DFT results

With r²SCAN + spin-orbit coupling, we obtain for electrons in La6Al2SiS14 (space group P3) a 900 K Seebeck coefficient when doped to 1e+18 carriers per cubic centimeter of -654 μV/K, a 900 K Seebeck coefficient when doped to 1e+19 carriers per cubic centimeter of -456 μV/K, a 900 K Seebeck coefficient when doped to 1e+20 carriers per cubic centimeter of -258 μV/K and a 900 K Seebeck coefficient when doped to 1e+21 carriers per cubic centimeter of -67 μV/K.

With r²SCAN + spin-orbit coupling, we obtain for conduction electrons in Be<sub>2</sub>GeSiP<sub>4</sub> (space group I-4) (remark: The undoped crystal's own electrons and holes change the coefficient by 10 μV/K or more up to 10¹⁸ per cm³ at 900 K, and the second set's often at heavier doping and lower temperature too. Those values hang on the gap, and on giving electrons and holes the same relaxation time. r2SCAN usually makes a gap too narrow. HSE06 gives these bands a gap of 1.55 eV) a 900 K Seebeck coefficient when doped to 1e+18 carriers per cubic centimeter of -523 μV/K, a 900 K Seebeck coefficient when doped to 1e+19 carriers per cubic centimeter of -339 μV/K, a 900 K Seebeck coefficient when doped to 1e+20 carriers per cubic centimeter of -177 μV/K and a 900 K Seebeck coefficient when doped to 1e+21 carriers per cubic centimeter of -105 μV/K.

With HSE06 + spin-orbit coupling, we obtain for holes in SrAg2SiSe4 (space group I222) a 900 K Seebeck coefficient when doped to 1e+18 carriers per cubic centimeter of 500 μV/K, a 900 K Seebeck coefficient when doped to 1e+19 carriers per cubic centimeter of 308 μV/K and a 900 K Seebeck coefficient when doped to 1e+20 carriers per cubic centimeter of 134 μV/K.

With HSE06 + spin-orbit coupling, we obtain for p-type conduction in SiAsS (space group P-1) a 900 K Seebeck coefficient when doped to 1e+18 carriers per cubic centimeter of 671 μV/K, a 900 K Seebeck coefficient when doped to 1e+19 carriers per cubic centimeter of 473 μV/K, a 900 K Seebeck coefficient when doped to 1e+20 carriers per cubic centimeter of 277 μV/K and a 900 K Seebeck coefficient when doped to 1e+21 carriers per cubic centimeter of 102 μV/K.

Calculations on electrons in Tb2Ti2O7 (space group Fd-3m) with HSE06 hybrid DFT yield a 900 K Seebeck coefficient when doped to 1e+18 carriers per cubic centimeter of -794 μV/K, a 900 K Seebeck coefficient when doped to 1e+19 carriers per cubic centimeter of -596 μV/K, a 900 K Seebeck coefficient when doped to 1e+20 carriers per cubic centimeter of -400 μV/K and a 900 K Seebeck coefficient when doped to 1e+21 carriers per cubic centimeter of -223 μV/K.

Calculations on conduction electrons in Ba<sub>2</sub>LaTaO<sub>6</sub> (space group C2/m) with r²SCAN + spin-orbit coupling yield a 900 K Seebeck coefficient when doped to 1e+18 carriers per cubic centimeter of -742 μV/K, a 900 K Seebeck coefficient when doped to 1e+19 carriers per cubic centimeter of -544 μV/K, a 900 K Seebeck coefficient when doped to 1e+20 carriers per cubic centimeter of -348 μV/K and a 900 K Seebeck coefficient when doped to 1e+21 carriers per cubic centimeter of -167 μV/K.

Calculations on p-type conduction in BaS<sub>3</sub> (space group P2<sub>1</sub>2<sub>1</sub>2) with HSE06 + spin-orbit coupling yield a 900 K Seebeck coefficient when doped to 1e+18 carriers per cubic centimeter of 764 μV/K, a 900 K Seebeck coefficient when doped to 1e+19 carriers per cubic centimeter of 565 μV/K, a 900 K Seebeck coefficient when doped to 1e+20 carriers per cubic centimeter of 367 μV/K and a 900 K Seebeck coefficient when doped to 1e+21 carriers per cubic centimeter of 169 μV/K.

With r²SCAN + spin-orbit coupling, we obtain for conduction electrons in HgGeSe (space group C2/m) (remark: The undoped crystal's own electrons and holes change the coefficient by 10 μV/K or more up to 10²¹ per cm³ at 300 K, up to 10²¹ at 600 K and up to 10²¹ at 900 K, and the second set's often at heavier doping and lower temperature too. Those values hang on the overlap, and on giving electrons and holes the same relaxation time. r2SCAN can close a real gap. HSE06 gives these bands no gap) a 900 K Seebeck coefficient when doped to 1e+18 carriers per cubic centimeter of -40 μV/K, a 900 K Seebeck coefficient when doped to 1e+19 carriers per cubic centimeter of -40 μV/K, a 900 K Seebeck coefficient when doped to 1e+20 carriers per cubic centimeter of -44 μV/K and a 900 K Seebeck coefficient when doped to 1e+21 carriers per cubic centimeter of -54 μV/K.

Calculations on holes in SrPdTeO6 (space group P312) with HSE06 + spin-orbit coupling yield a 900 K Seebeck coefficient when doped to 1e+18 carriers per cubic centimeter of 809 μV/K, a 900 K Seebeck coefficient when doped to 1e+19 carriers per cubic centimeter of 611 μV/K, a 900 K Seebeck coefficient when doped to 1e+20 carriers per cubic centimeter of 413 μV/K and a 900 K Seebeck coefficient when doped to 1e+21 carriers per cubic centimeter of 222 μV/K.

With r²SCAN + spin-orbit coupling, we obtain for p-type conduction in RuGa<sub>2</sub> (space group Fddd) (remark: The undoped crystal's own electrons and holes change the coefficient by 10 μV/K or more up to 10¹⁹ per cm³ at 600 K and up to 10¹⁹ at 900 K, and the second set's often at heavier doping and lower temperature too. Those values hang on the gap, and on giving electrons and holes the same relaxation time. HSE06 gives these bands a gap of 0.59 eV) a 900 K Seebeck coefficient when doped to 1e+18 carriers per cubic centimeter of 143 μV/K, a 900 K Seebeck coefficient when doped to 1e+19 carriers per cubic centimeter of 164 μV/K and a 900 K Seebeck coefficient when doped to 1e+20 carriers per cubic centimeter of 149 μV/K.

With r²SCAN + spin-orbit coupling, we obtain for conduction electrons in Gd2S3-type Sc<sub>2</sub>O<sub>3</sub> a 900 K Seebeck coefficient when doped to 1e+18 carriers per cubic centimeter of -617 μV/K, a 900 K Seebeck coefficient when doped to 1e+19 carriers per cubic centimeter of -420 μV/K, a 900 K Seebeck coefficient when doped to 1e+20 carriers per cubic centimeter of -228 μV/K and a 900 K Seebeck coefficient when doped to 1e+21 carriers per cubic centimeter of -77 μV/K.

With HSE06 + spin-orbit coupling, we obtain for conduction electrons in Ba<sub>2</sub>Cu<sub>2</sub>ThS<sub>5</sub> (space group C2/m) a 900 K Seebeck coefficient when doped to 1e+18 carriers per cubic centimeter of -579 μV/K, a 900 K Seebeck coefficient when doped to 1e+19 carriers per cubic centimeter of -382 μV/K, a 900 K Seebeck coefficient when doped to 1e+20 carriers per cubic centimeter of -194 μV/K and a 900 K Seebeck coefficient when doped to 1e+21 carriers per cubic centimeter of -49 μV/K.